First-principles data

Crystal, Symmetry, Method, Volume of the unit cell (6 atoms) [Å³], Volume per atom [Å³]
ScNbAs, "P4/nmm, #129", r2SCAN meta-GGA, 110.7, 18.45